Calculated properties

Calculations on NbSiC2 (#156) with DFT-r2SCAN yield a unit cell volume (Z = 4) of 196.5 Å³.
Calculations on BiScO3 (bismuth scandate) (#160) with LAK yield a volume of the unit cell (hexagonal axes) of 226.2 Å³ and a number of formula units Z of 3.
With r2SCANh, we obtain for Cs2Mn2SnGeF6 (#20) a unit cell volume of 878.9 Å³ and a number of atoms in the cell of 48.
Calculations on Fe2Pd4As (#115) with DFT-r2SCAN yield a cell volume of 106.5 Å³ and a number of atoms in the cell of 7.
With DFT-r2SCAN, we obtain for Pt8SeS7 (P1) a volume of the conventional unit cell of 280.5 Å³ and a number of formula units Z of 1.
Calculations on AuGa (#11) with rev-vdW-DF2 yield a conventional cell volume of 71.97 Å³, a number of atoms in the cell of 4 and a volume per atom of 17.99 Å³.
Calculations on WMoGe2Si2 (#8) with DFT-r2SCAN yield a cell volume (12 atoms) of 170.6 Å³.
With DFT-HSE06, we obtain for InGaAs2 (I-42d) a volume of the conventional unit cell of 409.0 Å³, a number of formula units Z of 4 and a volume per atom of 25.56 Å³.
Calculations on MgRh5Zn6 (Immm) with DFT-r2SCAN yield a unit cell volume of 327.1 Å³, a number of formula units Z of 2 and a volume per atom of 13.63 Å³.
With r2SCAN+rVV10, we obtain for 3R-MoS2 (R3m) a volume of the unit cell (hexagonal axes, Z = 3) of 162.3 Å³.
With DFT-PBEsol, we obtain for VPd5 (#65) a conventional cell volume (Z = 2) of 170.6 Å³.
With HSE03, we obtain for TaAu2Ga (Cmmm) a volume of the unit cell (Z = 2) of 137.0 Å³.
With PET-OMAD-S (machine-learned potential), we obtain for Zn3Hg5S8 (#6) a unit cell volume of 364.8 Å³ and a number of atoms in the cell of 16.
Calculations on Ta2CSe2 (R-3m) with rVV10 yield a unit cell volume (hexagonal axes, 15 atoms) of 269.0 Å³ and a volume per atom of 17.94 Å³.
With DFT-r2SCAN, we obtain for CsRuIr2As3 (#22) a cell volume V (Z = 8) of 1471 Å³ and a volume per atom of 26.27 Å³.
Calculations on antifluorite sodium sulfide (#225) with MACE-MPA-0 (machine-learned potential) yield a volume of the unit cell of 284.9 Å³, a number of atoms in the cell of 12 and a volume per atom of 23.74 Å³.
Calculations on NaCuNb2O6 (#146) with SevenNet-l3i5 (machine-learned potential) yield a unit cell volume (hexagonal axes, 30 atoms) of 359.0 Å³ and a volume per atom of 11.97 Å³.
Calculations on eskolaite (chromia) with DFT-HSE06 yield a unit-cell volume (hexagonal axes) of 288.3 Å³ and a number of formula units Z of 6.
Calculations on Ca2ZnO3 (#71) with r2SCAN+rVV10 yield a cell volume V (Z = 2) of 152.3 Å³.
Calculations on NaSrFe4As4 (#65) with DFT-r2SCAN yield a volume of the unit cell (Z = 2) of 392.6 Å³.
Calculations on Sr2IrZn (#160) with r2SCAN+rVV10 yield a unit cell volume (hexagonal axes) of 383.4 Å³ and a number of formula units Z of 3.
Calculations on CdMgTe2 (#156) with DFT-PBE yield a unit cell volume of 566.1 Å³, a number of formula units Z of 4 and a volume per atom of 35.38 Å³.
With DFT-PBEsol, we obtain for Mg3Zn2O5 (#166) a volume of the conventional unit cell (hexagonal axes, 30 atoms) of 285.0 Å³ and a volume per atom of 9.498 Å³.
Calculations on GaMnRh2 (P4/mmm) with DFT-PBEsol yield a unit cell volume (4 atoms) of 53.34 Å³.
With PET-OMat-S (machine-learned potential), we obtain for Ag2Cu4Pt3Sn3 (#156) a unit cell volume (Z = 1) of 200.0 Å³.
Calculations on SrGeO3 (strontium germanate) (#155) with rigid-ion Morse (force field) yield a volume of the conventional unit cell (hexagonal axes) of 377.4 Å³ and a number of atoms in the cell of 30.
With DFT-HSE06, we obtain for Sr4Ag4Te3SBr4 (#107) a cell volume (Z = 2) of 893.2 Å³.
Calculations on Sc3HgGa2 (#123) with DFT-r2SCAN yield a unit-cell volume (Z = 1) of 117.4 Å³.
With PET-OMat-S (machine-learned potential), we obtain for Mo6CoIr (#200) a unit cell volume of 120.1 Å³ and a number of atoms in the cell of 8.
With DFT-PBEsol, we obtain for LiZnSb (F-43m) a unit cell volume (12 atoms) of 250.5 Å³.
With DFT-PBEsol, we obtain for PtS (platinum(II) sulfide) (#131) a cell volume V (Z = 2) of 73.26 Å³.
With SCAN+rVV10, we obtain for TiCu2 (#191) (remark: doubtful: the cell isn't fully relaxed) a volume of the unit cell of 38.14 Å³ and a number of formula units Z of 1.